## SnCoCu₂S₄ [No. 121]
PBEsol results
remark: not the ground state
net magnetic moment: 2.59 μB/formula unit

## AlVSc₂N [No. 123]
v2-sregTM results
remark: another spin order may be lower
magnetic moment: 1.13 μB per formula unit